r²SCAN gives Sc8Sb3PTe4 (space group R-3m) a wavelength (dip in reflectance) of 500 nm and a reflectance (dip in reflectance) of 33 %.
r2SCAN+rVV10 predicts that LaInCN2O2 (space group P3m1) has a formation energy of -1.53 eV/atom.
r²SCAN predicts that CeZn₂Ga₂ (space group I4/mmm) has a mean interband ε2 from 800 to 2500 nm of 35.
rev-vdW-DF2 gives ScBi5Ga2O2 (space group I4/mmm) (remark: doubtful: it includes the strain energy of another functional's geometry) an energy of mixing from Sc3GaO and Bi3GaO in the Pm-3m structure of -68.57 meV/atom.
MACE-MPA-0 (machine-learned potential) predicts that Ba₃PbZr₂O₉ (space group P3̄m1) has a lowest optical phonon at the zone centre (negative if imaginary) of -49.90 cm⁻¹.
PET-OMat-S (machine-learned potential) predicts that SrPt₃Cu₂ (space group P6/mmm) has a bulk modulus of 127 GPa.
r2SCAN+U predicts that Ba₃Mn₂TiO₉ (space group P6₃/mmc) has a volume of 12.7 Å³/atom.
r²SCAN predicts that a random alloy of Ca₀.₅Sr₀.₅Ta₂O₆ (space group Pnma) has a volume of 12.8 Å³/atom.
r2SCAN+rVV10 gives a random alloy of Mg₀.₂₅₅Pb₀.₇₄₅S (space group Fm3̄m) a formation energy of -0.88 eV/atom.
r²SCAN predicts that AgCu₂SiS₄ (space group I4̄2m) has an absorption of a small sphere in water (400 to 700 nm) of 1.4 μm²/μm³ and an absorption of a small sphere in water (700 to 1350 nm) of 17 μm²/μm³.
r2SCAN+rVV10 predicts that C₈H₈N₂O₂S₄Zn (space group P1̄) has an energy above hull of 345 meV/atom, a cohesive energy of 4.48 eV/atom and a density of 1.98 g/cm³.
time-dependent r2SCAN predicts that CuZr₄S₈ (space group F4̄3m) has a main peak of electron energy loss by TDDFT of 20.4 eV.
HISS predicts that Y₅ScC₄ (space group C2/m) has a volume of 20.6 Å³/atom.
r²SCAN gives BaPdPt2Si2 (space group P-3m1) a shear modulus of 39.3 GPa, a Young's modulus of 105 GPa, a Poisson ratio of 0.34, a density of 9.70 g/cm³, a hydrostatic bulk modulus of 106 GPa and a universal anisotropy index of 0.79.
r²SCAN gives NdNiGe3 (space group Cmmm) a permittivity at 633 nm (ε1) of 1.4 and a permittivity at 633 nm (ε2) of 22.
r2SCAN with HSE06 band edges gives a magnesium-for-aluminum substitution (Mg_Al) in AgZn₂AlSe₄ (space group I4̄2m) a transition level above valence band (0/-1) of 0.15 eV and a transition level below conduction band (0/-1) of 2.06 eV.
HSE06 predicts that a vacant magnesium site (Va_Mg) in rocksalt MgO (remark: shallow levels aren't counted) has a highest stable charge of 2 e and a lowest stable charge of -2 e.
PBEsol+U+D3(BJ) predicts that UNCl (space group P4/nmm) (remark: doubtful: it relaxed to a cell whose proportions differ from the given one's by over 8%) has a density of states within about 0.2 eV of the Fermi level of 0.339 states/eV per atom, a spin polarisation near the Fermi level of 100 % and a largest spin moment on one atom of 1.766 μB.
r²SCAN gives Ba₂Co₃N₂ (space group Cmce) a mean Bader charge (Ba) of 1.23 e, a mean Bader charge (Co) of 0.19 e and a mean Bader charge (N) of -1.51 e.
r2SCAN+rVV10 predicts that BaSn2Bi2 (space group R-3m) has a states at Fermi level with spin-orbit coupling of 0.04 per eV per atom.
Measurements on Tl2Ge2Se5 (C2/c) find a density of 6 g/cm³ (Tl4Ge4S10 type, X-ray density, X-ray diffraction). r2SCAN+rVV10 gives Tl₂Ge₂Se₅ (space group C2/c) an energy above hull of 0.0 meV/atom, a cohesive energy of 3.33 eV/atom, a density of 6.06 g/cm³ and a formation energy with spin-orbit coupling of -0.371 eV/atom.
PBEsol predicts that Mn₂Ni₃Ag (space group P4/mmm) has a lowest optical phonon at the zone centre (negative if imaginary) of 119.2 cm⁻¹.
r2SCAN+U+rVV10 gives C₁₂H₂₄Cl₂N₄NiO₁₈Sr₂ (space group P1̄) an electrons per atom (filled shells, N 2p) of 3.3, a band centre from the valence band top (filled shells, N 2p) of -4.42 eV, an electrons per atom (filled shells, H 1s) of 0.4, a band centre from the valence band top (filled shells, H 1s) of -6.74 eV, an electrons per atom (filled shells, Cl 3p) of 5.7 and a band centre from the valence band top (filled shells, Cl 3p) of -1.25 eV.
r²SCAN gives Ca₂Pt₃InSi₄ (space group P4̄m2) an elastic constant (C11) of 178 GPa, an elastic constant (C12) of 74.0 GPa, an elastic constant (C13) of 101 GPa, an elastic constant (C33) of 194 GPa, an elastic constant (C44) of 40.8 GPa and an elastic constant (C66) of 29.2 GPa.